First-principles data

* tetragonal La₂PdAu₃Ga₄ [P4̄m2]: DFT-r2SCAN average Bader charge of La 1.65 e, average Bader charge of Pd -0.73 e, average Bader charge of Au -1.24 e, average Bader charge of Ga 0.29 e
* GaZrNbO6 [P42nm]: DFT-HSE06 calculated band-gap energy 3.8 eV